Calculated properties

MoSiAs (P4/nmm, No. 129) / r²SCAN / unit-cell volume: 92.16 Å³ / number of formula units Z: 2 / volume per atom: 15.36 Å³
Ag2BiSb (P-6m2, No. 187) / PBE / unit-cell volume: 101.3 Å³ / number of formula units Z: 1 / volume per atom: 25.34 Å³
Pd3InSn2 (Cmcm) / PET-OMAD-S (machine-learned potential) / unit-cell volume (Z = 4): 474.4 Å³
CeMn2Al10 (Cmcm) / r²SCAN / unit-cell volume: 847.1 Å³ / number of atoms in the cell: 52 / volume per atom: 16.29 Å³